Simulation summary

Compound & Space group & Theory & Result \\
\hline
Ca$_5$SeS$_4$ & #12 & DFT (r2SCAN) & hole effective mass along the b axis 0.52 m_0; m$_h$* (20° from a) 0.98 m_0; m$_h$* (20° from c*) 1.3 m_0 \\
ZnCdSn$_2$Sb$_4$ & #82 & DFT (r2SCAN) & frequency of the lowest Γ-point optical mode (negative values denote imaginary frequencies) 41.83 1/cm \\